crystal  space group  functional  result
CdHgC4N4Se3S  P1  r²SCAN  unit cell volume 313.8 Å³; number of formula units Z 1
K2CuO3  Immm  r²SCAN  unit-cell volume (12 atoms) 196.7 Å³